DFT results

r²SCAN with HSE06 band edges predicts that a nitrogen self-interstitial in Hf₃O₃N₂ [Cm] (Δμ at the growth limit of lowest defect ΔHf) (remark: further charges may be stable) has a formation energy (charge -1, Fermi level at VBM) of 5.43 eV.
HSE06+BSE predicts that C₃H₇PO₂ [P-1] has an electron–hole binding energy of the lowest direct excitonic state of 3.223 eV and a spectral position of the lowest-energy bright exciton of 4.020 eV.
r²SCAN+U gives CrMn₅O₈ [C2/m] a largest local spin moment inside an integration sphere of 4.00 μ_B.
DFT-r2SCAN predicts that NbPa₃Na₄N₈ [R-3m] has a me* (DOS) of 11 m₀, a conduction-band effective DOS at 300 K of 9.6e+20 cm^-3, an energy difference between the first and second conduction bands of 0.01 eV, a hole eff. mass of 0.83 m₀, a mh* (DOS) of 1.7 m₀ and an effective density of states in the valence band at 300 K of 5.7e+19 cm^-3.
DFT-PBEsol predicts that wurtzite lithium bromide (at 4.5 GPa) has a relative volume change of -14.29 %.
r²SCAN+rVV10 gives ScCuTe₂ [P-42₁m] a Sc quadrupolar coupling constant CQ (absolute value) of 10.4 MHz, a highest Sc NQR frequency of 2.21 MHz, a principal component of the electric field gradient at the tellurium site of 10.9 ×10²¹ V/m² and a Te-site field-gradient asymmetry parameter of 0.97.
DFT-r2SCAN gives ZnCdSeS [R3m] an averaged Cd self-IFC of 108 N/m, an averaged Zn self-IFC of 78 N/m, an averaged Se self-IFC of 143 N/m and an averaged S self-IFC of 114 N/m.
DFT-r2SCAN gives YbP₂O₆ [Cc] an average Bader volume per Yb atom of 15.7 Å3, an average Bader volume per P atom of 2.9 Å3 and an average Bader volume per O atom of 16.1 Å3.
DD-r²SCANH with spin-orbit coupling predicts that RhSbSe [P213] has a calculated energy gap of 1.03 eV.
Experimentally, Mn2B (phase not stated) has a band gap of 0 eV (a metal, no gap). r²SCAN+DMFT at 600 K with a fixed double counting, paramagnetic predicts that orthorhombic dimanganese boride has a band gap of the paramagnetic state from DMFT of 0.0 eV, a largest instantaneous local magnetic moment along one axis from DMFT of 2.00 μ_B and a largest long-lived local moment along one axis in paramagnetic DMFT of 0.43 μ_B.
the study of doping limits (r²SCAN+rVV10, against HSE06's band edges) predicts that tin telluride [R3m] has a p-type Fermi level limit above Ev of -0.83 eV and an n-type pinning energy below the CBM of 0.36 eV.
When K2Sn2S5 (C2/c) is measured, the band gap is 2.36 eV (monoclinic). r²SCANh predicts that K2Sn2S5 [C2/c] has a calculated energy gap of 2.46 eV.
DFT-r2SCAN predicts that Ga₅CoSr [P4/mmm] has a N(E) within ~0.4 eV of EF of 0.396 states/eV per atom.
DFT-HSE06 gives RuAgCs₂Cl₆ [P-3m1] a calculated direct gap Eg^dir of 2.08 eV.
DFT-r2SCAN predicts that PtRhNi₄ [P4/mmm] has an incompressibility of 226 GPa.
DFT-HSE06 predicts that a neutral sodium vacancy (site 2 of 2) in AcNa₂RbI₆ [R3] (periodic cell with 30 atoms) has a calculated largest gap near EF of 4.779 eV, a calculated energy gap between occupied and unoccupied states of 0.000 eV, a total magnetic moment per cell of 1 μ_B and a largest single-site spin moment (m_max) of 0.127 μ_B.
r²SCAN + SOC gives YCu2ScTe4 [P2/m] a valence-band split-off energy of 0.69 eV, a spin splitting of the valence band of 0.00 meV, a spin-splitting parameter α of the valence band of 0.00 eV Å, a CB spin splitting of 0.00 meV and a conduction-band spin-splitting coefficient α of 0.00 eV Å.
r²SCAN+rVV10 shifted to the HSE06 gap gives CuGdBaTeSe₂ [Cmcm] a long-wavelength limit of the optical refractive index n∞ of 2.63, an ε_inf of 6.93, a refractive index at a wavelength of 589 nm of 2.92, a long-wavelength birefringence of 0.118, a birefringence at a wavelength of 589 nm of 0.160 and a threshold energy for direct absorption of 1 per micrometer of 2.26 eV.
PBEsol + SOC gives IrBaP [P2₁3] a SC transition temperature (mu star = 0.10) of 0.39 K and a SC transition temperature (mu star = 0.16) of 0.00 K.
DFT-r2SCAN gives Lu5Ga3O [I4/mcm] an intraband plasma frequency of 1.19 eV, a root-mean-square Fermi velocity of 3.20 ×10⁵ m/s, a figure of merit ρ0λ of 128 ×10⁻¹⁶ Ω m², a minimum plasma energy ħω_p of 1.10 eV, a highest plasma frequency ωp in any direction of 1.36 eV and a resistivity scaling figure of merit ρλ for the best axis of 96.5 ×10⁻¹⁶ Ω m².
DFT-HSE06 gives AlSr₃HO₄(100) surface [I4/mcm] (top layer Sr, then 2 O, from the bulk band edges) (remark: The ionisation energy lies outside the usual range, so it may be wrong; The electron affinity lies outside the usual range, so it may be wrong) an E_vac − E_VBM of 2.01 eV.
DFT-r2SCAN predicts that Sc₂Te [Pnma] (T = 300 K) has a median free path of the heat carriers of 32 nm, a median group velocity vg of the heat carriers of 2.5 km s⁻¹ and a median lifetime of heat-carrying phonons of 13 ps.
DFT-PBEsol gives VRu3O8 [Immm] a volume per atom of 10.2 A^3/atom.
r²SCAN+rVV10 predicts that K(110) on TaN(001) (rock salt structure) has a Young–Dupré contact angle of 0 deg and an interfacial separation of 2.78 Å.